Computed values

formula	space group	functional	Fröhlich scattering fraction for holes in the impurity-free crystal at 900 K [%]	AMSET p-type PF_best/PF_worst at 900 K and the optimal doping for the best axis	peak thermoelectric power factor (PF) for holes along the most favorable axis calculated with AMSET at 900 K [μW/(cm K²)]	p-type conductivity at p = 10¹⁹ cm⁻³ and 900 K (AMSET) [S/cm]	hole mobility at p = 10¹⁹ cm⁻³ and 900 K (AMSET) [cm2/V·s]
CaMg5Sb4	P-3m1	AMSET without the carriers' screening of phonons (r2SCAN's bands fitted to HSE06's, with spin-orbit coupling)	96	2.8	8.7	27	16
Zn3TeS2	Cc	AMSET without the carriers' screening of phonons (r2SCAN's bands fitted to HSE06's, with spin-orbit coupling)	93	3.3	12.1	7	5